DFT results

Cu₂AgTlF₆ (P4/nbm) by DFT-r2SCAN => mass per unit volume 6.91 g/cc, E_hull (compound itself excluded from the hull) 17 meV/atom, cohesive energy Ec 3.53 eV/atom
rosiaite-type PbSb₂O₆ by PET-OMAD-S (machine-learned potential) => incompressibility 97 GPa